First-principles data

Within evGW0 from r2SCAN, AlTaO4 (C2/m) is found to have a minimum direct band gap (evGW0) of 7.39 eV.
Within evGW0 from r2SCAN, ScSe$_{2}$ (C2/m) is found to have a minimum direct band gap (evGW0) of 2.31 eV.
Ga$_{2}$HgSe$_{2}$ (P$\bar{6}$m2) was studied in evGW0 from r2SCAN, where its minimum direct band gap (evGW0) equals 2.48 eV.
As$_{6}$H$_{2}$Si$_{5}$ (I$\bar{4}$3m) was studied in evGW0 from r2SCAN, where its minimum direct band gap (evGW0) equals 2.48 eV.